r2SCAN gives Nb3MnP4 (space group P-3m1) a cell volume V of 125.6 Å³ and a number of formula units Z of 1.
r2SCAN predicts that Ti5Fe4Ir (space group P4/mmm) (remark: doubtful) has a cell volume V of 136.3 Å³, a number of formula units Z of 1 and a volume per atom of 13.63 Å³.
r2SCAN predicts that Sc4SiPS2 (space group I-4m2) has a cell volume V (16 atoms) of 299.3 Å³.
r2SCAN+U predicts that NaCo(SO4)F·2H2O (space group P21/m) has a cell volume V (Z = 2) of 272.7 Å³.
PBEsol predicts that WCrSr2O6 (space group Fm-3m) has a cell volume V of 472.5 Å³ and a number of formula units Z of 4.
r2SCAN gives K8Ni2Mo3O16 (space group C2) a cell volume V of 1117 Å³, a number of formula units Z of 2 and a volume per atom of 19.26 Å³.
optB86b-vdW gives orthorhombic YFeO3 (space group Pnma) a cell volume V of 222.0 Å³ and a number of atoms in the cell of 20.
HSE06 predicts that NbCoSi (space group F-43m) has a cell volume V of 172.6 Å³ and a number of formula units Z of 4.
r2SCAN gives SnPt3Y3 (space group Cmcm) (remark: doubtful: it relaxed to a cell whose proportions differ from the given one's by over 8%) a cell volume V of 630.5 Å³, a number of atoms in the cell of 28 and a volume per atom of 22.52 Å³.
r2SCAN predicts that AmNaO2 (space group I41/amd) has a cell volume V of 236.0 Å³ and a number of atoms in the cell of 16.
PBE gives KBa6Sc (space group P-6m2) a cell volume V of 450.9 Å³ and a number of formula units Z of 1.
r2SCAN gives ordered Sn0.1Ge0.9 (space group Cm) a cell volume V of 479.4 Å³ and a number of atoms in the cell of 20.
r2SCAN gives TbB2 (space group P6/mmm) a cell volume V (Z = 1) of 36.90 Å³.
PBEsol gives Cu11ZnCa2Ge4 (space group I4/mmm) a cell volume V of 525.7 Å³ and a number of formula units Z of 2.
MS1 predicts that ordered Mg0.5Zn0.5O (space group Cmmm) has a cell volume V of 200.6 Å³, a number of atoms in the cell of 16 and a volume per atom of 12.54 Å³.
PBEsol gives Cd6S5Se (space group Cm) a cell volume V of 608.6 Å³ and a number of atoms in the cell of 24.
LDA predicts that Ga2BAs2Sb (space group P3m1) has a cell volume V of 247.6 Å³ and a number of atoms in the cell of 12.
vdW-DF-cx gives Ga5Ir2Ba (space group Immm) a cell volume V of 313.7 Å³ and a number of atoms in the cell of 16.
GFN1-xTB (tight binding) predicts that CuPd6 (space group C2/m) has a cell volume V of 216.0 Å³, a number of atoms in the cell of 14 and a volume per atom of 15.43 Å³.
r2SCAN gives Lu4P3Sb (space group Cmmm) a cell volume V of 362.9 Å³, a number of formula units Z of 2 and a volume per atom of 22.68 Å³.
PBEsol predicts that Sr2HfPbO6 (space group P4/mmm) has a cell volume V of 143.8 Å³ and a number of formula units Z of 1.
mBEEF predicts that Ta2Ru3Al (space group P4/mmm) has a cell volume V (Z = 1) of 87.62 Å³.
r2SCAN predicts that Sn2Zn9Ni12Ge (space group Cm) has a cell volume V (Z = 2) of 589.4 Å³.
r2SCAN+U gives ErCrTeO6 (space group P-31c) a cell volume V (Z = 2) of 216.9 Å³.